formula  method  magnetic moment [Bohr magnetons per atom]
quaternary Heusler TiFeCoSn  DFT-r2SCAN  0.00